First-principles data

rhombohedral Sb (0001) on top of rhombohedral AlF3 (0001) / r²SCAN+rVV10 / shortest distance across 3.14 Å / interface dipole -0.39 eV
I-42d CdSnAs2(100) on F-43m InP(100), fit 2 / r²SCAN+rVV10 / shortest distance across 2.51 Å
β-Ta2N (0001) on top of α-ThSiO4 (110) / r²SCAN+rVV10 / shortest distance across 2.00 Å / interface dipole 1.21 eV
pyrite-type PdAs2 (100) on top of orthorhombic AlO2H (100) / r²SCAN+rVV10 / shortest distance across 2.73 Å / interface dipole 0.225 eV
Ima2 Ba2In2O5(100) on Fm-3m PbSe(100) / r²SCAN+rVV10 / shortest distance across 2.15 Å
SiO2 (100) (P41212) on top of monoclinic Ba3As14 (010) / r²SCAN+rVV10 / shortest distance across 2.35 Å
cubic Ni3Ge (100) on top of tetragonal Bi2O2Se (112) / r²SCAN+rVV10 / shortest distance across 1.98 Å
monoclinic Pt5Se4 (001) on top of orthorhombic BaTiO3 (010) / r²SCAN+rVV10 / shortest distance across 2.19 Å / interface dipole 0.81 eV
bcc Nb (111) on top of trigonal La2O2Se (0001) / r²SCAN+rVV10 / shortest distance across 2.05 Å / interface dipole 1.51 eV
fcc Pt (110) on top of tetragonal Dy2O2Te (103) / r²SCAN+rVV10 / shortest distance across 2.11 Å / interface dipole 1.75 eV
fcc Al (110) on top of orthorhombic OsAs2 (010), lattice match 3 / r²SCAN+rVV10 / shortest distance across 2.43 Å / interface dipole -0.752 eV
fcc Au (111) on top of orthorhombic GdAlO3 (100), lattice match 3 / r²SCAN+rVV10 / shortest distance across 2.27 Å / interface dipole 0.647 eV
cubic Co2MnSi (110) on top of antifluorite K2Te (110) / r²SCAN+rVV10 / shortest distance across 2.69 Å / interface dipole 2.68 eV
orthorhombic YBO3 (100) on top of orthorhombic BaPdS2 (110) / r²SCAN+rVV10 / shortest distance across 2.54 Å
Fm-3m TbTe(100) on Cmcm TiSi2(010) / r²SCAN+rVV10 / shortest distance across 2.80 Å
fcc Ag (100) on top of cubic CsH (100) / r²SCAN+rVV10 / shortest distance across 1.92 Å / interface dipole 3.62 eV